Computed values

Calculations on Sn5SSe3Te [R3m] with PBEsol yield a conventional cell volume (hexagonal axes) of 798.9 Å³ and a number of atoms in the cell of 30.

With PET-MAD-S 1.6+D3(BJ) (machine-learned potential), we obtain for cubic MoZnBa2O6 [Fm-3m] a cell volume (40 atoms) of 527.9 Å³.

With r2SCAN, we obtain for orthorhombic Pt2MgGe [Cmcm] a conventional cell volume of 257.8 Å³, a number of formula units Z of 4 and a volume per atom of 16.11 Å³.

Calculations on Ti3Os2Bi2 [I4/mmm] with r2SCAN yield a unit cell volume (Z = 2) of 280.4 Å³.

With r2SCAN, we obtain for tetragonal PdNiCo2 [P4_2/mmc] a unit cell volume of 95.44 Å³, a number of formula units Z of 2 and a volume per atom of 11.93 Å³.

Calculations on tetragonal Pt6MnCr [P4/mmm] with PET-OMat-S (machine-learned potential) yield a unit cell volume (8 atoms) of 120.1 Å³.

With PBEsol, we obtain for HfSiO4 [Cmmm] a conventional cell volume (12 atoms) of 121.2 Å³.

With MACE-MPA-0 (machine-learned potential), we obtain for Pb3HgMgTe5 [R3m] a conventional cell volume (hexagonal axes, Z = 3) of 970.1 Å³.

Calculations on perovskite ScNdO3 with r2SCAN+D3 yield a cell volume V (Z = 4) of 257.2 Å³ and a volume per atom of 12.86 Å³.

Calculations on Mg2TiO4 [P-3m1] with r2SCAN+D3(BJ)-ATM yield a unit cell volume of 156.9 Å³ and a number of formula units Z of 2.

Calculations on tetragonal Ga2InCo2Mn [I4/mmm] with PBEsol yield a cell volume of 313.7 Å³, a number of atoms in the cell of 24 and a volume per atom of 13.07 Å³.

Calculations on cubic Rb4ClBr3 [Pm-3m] with r2SCAN yield a unit cell volume of 322.4 Å³ and a number of atoms in the cell of 8.